Computed values

r²SCAN gives Ga4GeAs3 (P-43m) a total magnetic moment per atom of 0.0 μB per atom.